Calculated properties

MgSiO<sub>3</sub> (space group Pbca) by r²SCAN => volume of the unit cell (Z = 16) 831.2 Å³
Cu<sub>2</sub>CdSnSe<sub>2</sub>S<sub>2</sub> (space group C2) by r2SCAN+rVV10 => volume of the unit cell 359.7 Å³, number of atoms in the cell 16
In<sub>2</sub>MnHgF<sub>6</sub> (space group Fm-3m) by HSE => volume of the unit cell (Z = 4) 810.5 Å³
ZnTe (space group F-43m) by r²SCAN => volume of the unit cell (8 atoms) 228.4 Å³